With r²SCAN+U, we obtain for GeMoO4 (I4_1md) a unit cell volume (24 atoms) of 250.6 Å³.